Simulation summary

SeS2 (C2) by r2SCAN+rVV10 and r2SCAN -> electron Fröhlich coupling constant 0.172, binding energy of the electron polaron 3.8 meV, polaronic electron mass 0.95 m0, hole Fröhlich coupling constant 0.160, stabilisation energy of the hole polaron 3.6 meV, hole polaron effective mass 0.64 m0